MgRu₂V (P4/mmm); r2SCAN meta-GGA; ΔE_hull: 27 meV per atom; cohesive energy per atom: 5.02 eV atom⁻¹; density of states at the Fermi level: 0.62 per eV per atom; bare Sommerfeld coefficient: 5.84 mJ/(mol K²); mass per unit volume: 8.18 g/cc
amorphous Ni₆₆Si₂₇P₇; r2SCAN meta-GGA (remark: a learned potential made the glass; some cells are partly ordered); S_vib at T = 300 K: 3.25 k_B per atom; zero-point energy: 43.4 meV per atom
Cl₂O₇Sm₂Ta₂ (C2/m); r2SCAN meta-GGA; lattice vibrational entropy at 50 K: 21 J/(mol K); lattice vibrational entropy at 100 K: 77 J/(mol K); lattice vibrational entropy at 200 K: 196 J/(mol K); lattice vibrational entropy at 298 K: 292 J/(mol K); lattice vibrational entropy at 600 K: 493 J/(mol K); lattice vibrational entropy at 1000 K: 651 J/(mol K)
Br₂La₂P (P3̄m1); r2SCAN+rVV10; ΔE_hull: 0.0 meV per atom; cohesive energy per atom: 5.07 eV atom⁻¹; density of states at the Fermi level: 0.33 per eV per atom; bare Sommerfeld coefficient: 3.95 mJ/(mol K²); mass per unit volume: 4.95 g/cc
GeTiSe3 (R-3), at 4.5 GPa; PBEsol+DMFT; electronic heat capacity coefficient: 9.040 mJ/(mol K²)
amorphous Al₂O₃–Lu₂O₃–HfO₂–SiO₂ (40.9 mol% Al₂O₃, 16.5 mol% Lu₂O₃, 28.3 mol% HfO₂, 14.2 mol% SiO₂); r2SCAN+rVV10 (remark: a learned potential made the glass); S_vib at T = 300 K: 2.03 k_B per atom; zero-point energy: 81.1 meV per atom
AsBa₆SSb₂ (P2₁/c); r2SCAN+rVV10; ΔE_hull: 80 meV per atom; cohesive energy per atom: 3.95 eV atom⁻¹; density of states at the Fermi level: 0.35 per eV per atom; bare Sommerfeld coefficient: 8.2 mJ/(mol K²); mass per unit volume: 4.66 g/cc; heat of formation with spin-orbit effects included: -1.439 eV atom⁻¹
Ni₁₅TaZn₄ (P4/mmm); r2SCAN meta-GGA; ΔE_hull: 16 meV per atom; cohesive energy per atom: 4.35 eV atom⁻¹; density of states at the Fermi level: 0.55 per eV per atom; bare Sommerfeld coefficient: 26.2 mJ/(mol K²); mass per unit volume: 9.80 g/cc; heat of formation with spin-orbit effects included: -0.169 eV atom⁻¹
Cu₂Pd₉Sb (P4/mmm); r2SCAN meta-GGA; ΔE_hull: 38 meV per atom; cohesive energy per atom: 4.10 eV atom⁻¹; density of states at the Fermi level: 0.78 per eV per atom; bare Sommerfeld coefficient: 22.2 mJ/(mol K²); mass per unit volume: 11.25 g/cc; heat of formation with spin-orbit effects included: -0.161 eV atom⁻¹
LaMgSn (P6₃/mmc); r2SCAN meta-GGA; ΔE_hull: 19 meV per atom; cohesive energy per atom: 3.65 eV atom⁻¹; density of states at the Fermi level: 0.22 per eV per atom; bare Sommerfeld coefficient: 1.56 mJ/(mol K²); mass per unit volume: 5.43 g/cc; heat of formation with spin-orbit effects included: -0.690 eV atom⁻¹
Pd2Zn (Pnma); r2SCAN, quasi-harmonic to first order, at constant pressure, with the electrons' part, if any; C_P (r²SCAN, T = 300 K): 74.4 J/(mol K)
B₄Fe₁₀GaGe (I422); PBEsol+DMFT; electronic heat capacity coefficient: 248.0 mJ/(mol K²)
V4AuC2P (P-6m2), on the lattice of Ta4AuC2P; PBEsol+DMFT; electronic heat capacity coefficient: 20.424 mJ/(mol K²)
CrPtTi₂ (P4/mmm); r2SCAN meta-GGA; ΔE_hull: 71 meV per atom; cohesive energy per atom: 5.17 eV atom⁻¹; density of states at the Fermi level: 0.52 per eV per atom; bare Sommerfeld coefficient: 4.96 mJ/(mol K²); mass per unit volume: 9.68 g/cc; heat of formation with spin-orbit effects included: -0.531 eV atom⁻¹
Ag₂InMg₄Pd (R3̄m); r2SCAN meta-GGA; ΔE_hull: 22 meV per atom; cohesive energy per atom: 2.70 eV atom⁻¹; density of states at the Fermi level: 0.28 per eV per atom; bare Sommerfeld coefficient: 5.28 mJ/(mol K²); mass per unit volume: 6.03 g/cc
B₄Ir₃Mg (Cmcm); r2SCAN meta-GGA; ΔE_hull: 42 meV per atom; cohesive energy per atom: 6.31 eV atom⁻¹; density of states at the Fermi level: 0.17 per eV per atom; bare Sommerfeld coefficient: 3.12 mJ/(mol K²); mass per unit volume: 12.45 g/cc; heat of formation with spin-orbit effects included: -0.315 eV atom⁻¹
RuY₂ (I4/mcm); r2SCAN meta-GGA; ΔE_hull: 30 meV per atom; cohesive energy per atom: 5.14 eV atom⁻¹; density of states at the Fermi level: 0.62 per eV per atom; bare Sommerfeld coefficient: 4.38 mJ/(mol K²); mass per unit volume: 6.32 g/cc
NiPt (R3̄m), +1.5% biaxial strain in the (10-10) plane; PBEsol+DMFT; electronic heat capacity coefficient: 25.50 mJ/(mol K²) [measured: unstrained Pt0.5Ni0.5 (alloy, disordered fcc, Fm-3m): Sommerfeld coefficient 12.81 mJ/(mol K²) (polycrystal, disordered, low-temperature specific heat)]
CFe₂SnW (P4/mmm); PBEsol+DMFT; electronic heat capacity coefficient: 110.95 mJ/(mol K²)
NpNiSi3 (I4mm); r2SCAN meta-GGA; ΔE_hull: 5 meV per atom; cohesive energy per atom: 5.20 eV atom⁻¹; density of states at the Fermi level: 0.30 per eV per atom; bare Sommerfeld coefficient: 3.60 mJ/(mol K²); mass per unit volume: 8.00 g/cc; heat of formation with spin-orbit effects included: -0.576 eV atom⁻¹
TaCoIr2 (I-4m2); PBEsol+DMFT; electronic heat capacity coefficient: 9.852 mJ/(mol K²)
NiRhSb6 (C2/m); r2SCAN+rVV10; ΔE_hull: 27 meV per atom; cohesive energy per atom: 3.71 eV atom⁻¹; density of states at the Fermi level: 0.36 per eV per atom; bare Sommerfeld coefficient: 6.88 mJ/(mol K²); mass per unit volume: 7.57 g/cc; heat of formation with spin-orbit effects included: -0.264 eV atom⁻¹
CaMg₅Pd₂ (Immm); r2SCAN meta-GGA; ΔE_hull: 40 meV per atom; cohesive energy per atom: 2.76 eV atom⁻¹; density of states at the Fermi level: 0.50 per eV per atom; bare Sommerfeld coefficient: 9.44 mJ/(mol K²); mass per unit volume: 3.55 g/cc
Ru3Cu2Ag (P3m1); PBEsol+DMFT; electronic heat capacity coefficient: 20.634 mJ/(mol K²)
Ag₅Al₆Zn (Cmmm); r2SCAN meta-GGA; ΔE_hull: 78 meV per atom; cohesive energy per atom: 3.07 eV atom⁻¹; density of states at the Fermi level: 0.35 per eV per atom; bare Sommerfeld coefficient: 9.8 mJ/(mol K²); mass per unit volume: 6.48 g/cc
AgTi (Pmma); PBEsol+DMFT; electronic heat capacity coefficient: 14.324 mJ/(mol K²)
Au₉Sr₂Zn₃ (C222); r2SCAN meta-GGA; ΔE_hull: 16 meV per atom; cohesive energy per atom: 3.24 eV atom⁻¹; density of states at the Fermi level: 0.25 per eV per atom; bare Sommerfeld coefficient: 8.1 mJ/(mol K²); mass per unit volume: 13.14 g/cc; heat of formation with spin-orbit effects included: -0.469 eV atom⁻¹
Sr4Ti5Si4O22 (C2/m); r2SCAN meta-GGA; lattice vibrational entropy at 50 K: 35 J/(mol K); lattice vibrational entropy at 100 K: 140 J/(mol K); lattice vibrational entropy at 200 K: 388 J/(mol K); lattice vibrational entropy at 298 K: 609 J/(mol K); lattice vibrational entropy at 600 K: 1106 J/(mol K); lattice vibrational entropy at 1000 K: 1522 J/(mol K)
HgGa4As4Se (R3m); r2SCAN+rVV10; isochoric molar heat capacity at 50 K: 80 J/(mol K); isochoric molar heat capacity at 100 K: 156 J/(mol K); isochoric molar heat capacity at 200 K: 217 J/(mol K); isochoric molar heat capacity at 298 K: 234 J/(mol K); isochoric molar heat capacity at 600 K: 245 J/(mol K); isochoric molar heat capacity at 1000 K: 248 J/(mol K)
MgVN2 (R-3m); PBEsol+DMFT; electronic heat capacity coefficient: 10.180 mJ/(mol K²)
Ag₂Sn₃Y₂ (Cmcm); r2SCAN meta-GGA; ΔE_hull: 65 meV per atom; cohesive energy per atom: 3.90 eV atom⁻¹; density of states at the Fermi level: 0.27 per eV per atom; bare Sommerfeld coefficient: 4.41 mJ/(mol K²); mass per unit volume: 7.36 g/cc; heat of formation with spin-orbit effects included: -0.507 eV atom⁻¹
RhPtRuAl3 (P4mm); GGA-PBEsol; entropy at 298.15 K: 163.02 J/(mol K)